Calculated properties

Q: What does r2SCAN meta-GGA give for V2PtC [P63/mmc]?
A: The magnetic moment is 0.00 μB per formula unit.

Q: What does r2SCAN meta-GGA give for AuCu3P4N8 [P-4, #81]?
A: The magnetic moment is 0.00 μB per formula unit.

Q: What does r2SCAN meta-GGA give for lithium vanadium oxide (LiVO3) [C2/c, #15]?
A: The magnetic moment is 0.00 μB per formula unit.

Q: What does r2SCAN meta-GGA give for sodium manganese oxide (Na2MnO3) [C2/m, #12] (remark: not the ground state)?
A: The magnetic moment is 3.0 μB per formula unit.

Task: estimate the r2SCAN meta-GGA result for InGa2N3 [P61].
Answer: magnetic moment 0.00 μB per formula unit

Q: What does r2SCAN meta-GGA give for Cr3Cu2SbO8 [R-3m, #166]?
A: The magnetic moment is 0.00 μB per formula unit.

Task: estimate the DFT (PBE) result for lutetium scandium nickel phosphide (LuScNi12P7) [P-6, #174].
Answer: magnetic moment 0.00 μB per formula unit

Q: What does r2SCAN meta-GGA give for the Ni-Rh-Pd compound NiRh7Pd2 [C2, #5] (remark: another spin order may be lower)?
A: The magnetic moment is 2.87 μB per formula unit.

Q: What does DFT (PBEsol) give for potassium titanium fluoride (KTi2F7) [Cmmm, #65] (remark: another spin order may be lower)?
A: The magnetic moment is 2.0 μB per formula unit.

Q: What does HSE06 hybrid DFT give for lutetium molybdenum oxide (Lu2Mo3O12) [Pbcn, #60]?
A: The magnetic moment is 0.00 μB per formula unit.

Task: estimate the r2SCAN meta-GGA result for Li2ThRe2O7 [I4/mmm].
Answer: magnetic moment 0.00 μB per formula unit

Q: What does r2SCAN meta-GGA give for Na3Li3As2 [P-3m1]?
A: The magnetic moment is 0.00 μB per formula unit.

Task: estimate the r²SCAN+rVV10 result for NbHf2O6Br [Pm, #6].
Answer: magnetic moment 0.00 μB per formula unit

Task: estimate the BLYP result for L21 GaHfNi2.
Answer: magnetic moment 0.00 μB per formula unit

Q: What does AM05 give for MnNiSb2 [P-3m1] (remark: not the ground state)?
A: The magnetic moment is 3.63 μB per formula unit.

Q: What does HSE06 hybrid DFT give for cesium lithium titanium oxide (Cs2Li2TiO4) [P-1, #2]?
A: The magnetic moment is 0.00 μB per formula unit.

Task: estimate the r2SCAN meta-GGA result for aluminum rhodium oxide (AlRhO3) [R3c, #161].
Answer: magnetic moment 0.00 μB per formula unit

Task: estimate the DFT (PBE) result for barium magnesium iridium oxide (BaMgIrO4) [I4mm, #107] (remark: another spin order may be lower).
Answer: magnetic moment 0.95 μB per formula unit

Task: estimate the r²SCAN+rVV10 result for orthorhombic HgO.
Answer: magnetic moment 0.00 μB per formula unit

Q: What does r²SCAN+U give for corundum-type V2O3 [R-3c] (remark: in its own antiferromagnetic order)?
A: The magnetic moment is 0.00 μB per formula unit.

Task: estimate the r2SCAN meta-GGA result for strontium molybdenum oxide (SrMoO4) [P4/nbm, #125].
Answer: magnetic moment 0.00 μB per formula unit

Q: What does r²SCAN+U give for barium cobalt oxide (Ba6Co5O15) [P1, #1]?
A: The magnetic moment is 3.00 μB per formula unit.

Q: What does DFT (PBEsol) give for Sc4CoC2O [P63/mmc] (remark: the magnetic order is undecided)?
A: The magnetic moment is 0.00 μB per formula unit.

Task: estimate the r2SCAN meta-GGA result for tantalum beryllium boride (Ta4BeB3) [Amm2, #38].
Answer: magnetic moment 0.00 μB per formula unit

Q: What does r2SCAN meta-GGA give for lithium manganese oxide (LiMn2O4) [Fd-3m, #227]?
A: The magnetic moment is 5.00 μB per formula unit.

Q: What does r2SCAN meta-GGA give for tantalum germanide (Ta4Ge) [I-4, #82]?
A: The magnetic moment is 0.00 μB per formula unit.

Q: What does r2SCAN meta-GGA give for titanium chromium hydride (TiCrH4) [R-3m, #166]?
A: The magnetic moment is 0.00 μB per formula unit.

Q: What does r2SCAN meta-GGA give for barium iron iridium arsenide (Ba2Fe3IrAs4) [P2, #3]?
A: The magnetic moment is 2.27 μB per formula unit.

Q: What does HSE06 hybrid DFT give for magnesium cadmium sulfide (Mg3CdS4) [Pm-3m, #221]?
A: The magnetic moment is 0.00 μB per formula unit.

Q: What does DFT (PBE) give for double perovskite MnZnGd2O6?
A: The magnetic moment is 11.0 μB per formula unit.

Q: What does r2SCAN meta-GGA give for Ti4SiBi2 [I4/mcm] (remark: the magnetic order is undecided)?
A: The magnetic moment is 0.00 μB per formula unit.

Task: estimate the r²SCAN+U+rVV10 result for Na2Mn5Cl12 [Pm] (remark: the magnetic order is undecided).
Answer: magnetic moment 25.00 μB per formula unit